Within r2SCAN, quasi-harmonic to first order, at constant pressure, with the electrons' part, if any, MnSe (space group P63/mmc) is found to have a C$_{p}$(300 K) from r2SCAN of 49.4 J/(mol K). In experiments on MnSe (Fm-3m), the heat capacity is 51 J/(mol K) (298 K).
NbNaSe$_{2}$ (space group P6$_{3}$/mmc, #194) was studied in GGA-PBEsol, where its softest optical mode frequency at q = 0 (negative if unstable) equals 39.94 cm^-1, its mean coefficient of linear thermal expansion at room temperature equals 12.68 ×10⁻⁶ K⁻¹, its α$_{⊥c}$(300 K) equals 9.309 ×10⁻⁶ K⁻¹, its α$_{c}$ at room temperature equals 19.43 ×10⁻⁶ K⁻¹, its mode-averaged Grüneisen parameter at room temperature equals 1.330 and its heat capacity at constant pressure (300 K) equals 94.44 J/(mol K).
Within PBEsol+DMFT, Ni$_{2}$AlCu$_{3}$ (space group P3m1, #156) is found to have a Sommerfeld parameter γ of 14.214 mJ/(mol K²).
Within r²SCAN, Ti$_{3}$AsN$_{2}$ (space group P6$_{3}$/mmc, #194) is found to have a convex hull distance ΔE$_{hull}$ of 99 meV/atom, a cohesive energy of 5.97 eV atom⁻¹, a density of states at the Fermi level of 0.59 per eV per atom, a Sommerfeld constant without mass enhancement of 8.34 mJ/(mol K²) and a ρ$_{calc}$ of 5.85 g/cc.
Within r2SCAN+rVV10, C$_{4}$H$_{9}$CuNO$_{3}$ (space group P2$_{1}$/c, #14) is found to have a vibrational entropy S$_{vib}$ at T = 50 K of 20 J/(mol K), a vibrational entropy S$_{vib}$ at T = 100 K of 58 J/(mol K), a vibrational entropy S$_{vib}$ at T = 200 K of 130 J/(mol K), a vibrational entropy S$_{vib}$ at T = 298 K of 191 J/(mol K), a vibrational entropy S$_{vib}$ at T = 600 K of 344 J/(mol K) and a vibrational entropy S$_{vib}$ at T = 1000 K of 500 J/(mol K).
Within r²SCAN, YbRe2 (space group P63/mmc) is found to have a convex hull distance ΔE$_{hull}$ of 0.0 meV/atom, a cohesive energy of 5.82 eV atom⁻¹, a density of states at the Fermi level of 1.16 per eV per atom, a Sommerfeld constant without mass enhancement of 8.22 mJ/(mol K²), a ρ$_{calc}$ of 16.75 g/cc and a formation energy per atom including spin-orbit coupling of -0.161 eV atom⁻¹.
Within r²SCAN, CrGeAsO (space group Pmc21) is found to have a convex hull distance ΔE$_{hull}$ of 536 meV/atom, a cohesive energy of 3.84 eV atom⁻¹, a density of states at the Fermi level of 0.34 per eV per atom, a Sommerfeld constant without mass enhancement of 3.16 mJ/(mol K²) and a ρ$_{calc}$ of 5.38 g/cc.
InRh$_{2}$SrGe (space group P4/nmm, #129) was studied in r²SCAN, where its convex hull distance ΔE$_{hull}$ equals 0.0 meV/atom, its cohesive energy equals 4.51 eV atom⁻¹, its density of states at the Fermi level equals 0.40 per eV per atom, its Sommerfeld constant without mass enhancement equals 4.65 mJ/(mol K²) and its ρ$_{calc}$ equals 7.94 g/cc.
Within r2SCAN+rVV10, NiSrSb (space group P6$_{3}$/mmc, #194) is found to have a convex hull distance ΔE$_{hull}$ of 71 meV/atom, a cohesive energy of 3.93 eV atom⁻¹, a density of states at the Fermi level of 0.71 per eV per atom, a Sommerfeld constant without mass enhancement of 5.04 mJ/(mol K²), a ρ$_{calc}$ of 5.95 g/cc and a formation energy per atom including spin-orbit coupling of -0.717 eV atom⁻¹.
AgNi$_{4}$Sc$_{5}$ (space group P4/mmm, #123) was studied in r²SCAN, where its convex hull distance ΔE$_{hull}$ equals 2 meV/atom, its cohesive energy equals 4.59 eV atom⁻¹, its density of states at the Fermi level equals 0.74 per eV per atom, its Sommerfeld constant without mass enhancement equals 17.5 mJ/(mol K²) and its ρ$_{calc}$ equals 5.74 g/cc.
Within r²SCAN, Rh$_{4}$Mg$_{8}$Ca (space group I4/mmm, #139) is found to have a convex hull distance ΔE$_{hull}$ of 52 meV/atom, a cohesive energy of 3.25 eV atom⁻¹, a density of states at the Fermi level of 0.37 per eV per atom, a Sommerfeld constant without mass enhancement of 11.2 mJ/(mol K²) and a ρ$_{calc}$ of 4.47 g/cc.
Ca2Sc4P3O2 (space group I4/mmm) was studied in r²SCAN, where its convex hull distance ΔE$_{hull}$ equals 38 meV/atom, its cohesive energy equals 5.38 eV atom⁻¹, its density of states at the Fermi level equals 0.39 per eV per atom, its Sommerfeld constant without mass enhancement equals 10.1 mJ/(mol K²) and its ρ$_{calc}$ equals 3.25 g/cc.
Within r2SCAN+rVV10, BiY$_{4}$As$_{2}$ (space group Cmcm, #63) is found to have a convex hull distance ΔE$_{hull}$ of 27 meV/atom, a cohesive energy of 5.08 eV atom⁻¹, a density of states at the Fermi level of 0.51 per eV per atom, a Sommerfeld constant without mass enhancement of 8.40 mJ/(mol K²), a ρ$_{calc}$ of 6.16 g/cc and a formation energy per atom including spin-orbit coupling of -1.350 eV atom⁻¹.
Within r²SCAN, BaCo2Al5 (space group Immm) is found to have a convex hull distance ΔE$_{hull}$ of 129 meV/atom, a cohesive energy of 3.99 eV atom⁻¹, a density of states at the Fermi level of 0.48 per eV per atom, a Sommerfeld constant without mass enhancement of 9.04 mJ/(mol K²) and a ρ$_{calc}$ of 4.32 g/cc.
Ag$_{7}$Te$_{3}$S (space group Cm, #8) was studied in r²SCAN, where its convex hull distance ΔE$_{hull}$ equals 49 meV/atom, its cohesive energy equals 2.77 eV atom⁻¹, its density of states at the Fermi level equals 0.38 per eV per atom, its Sommerfeld constant without mass enhancement equals 9.8 mJ/(mol K²), its ρ$_{calc}$ equals 7.28 g/cc and its formation energy per atom including spin-orbit coupling equals -0.052 eV atom⁻¹.
ZnNb$_{2}$C (space group P6$_{3}$/mmc, #194) was studied in PBEsol+DMFT, where its Sommerfeld parameter γ equals 3.032 mJ/(mol K²).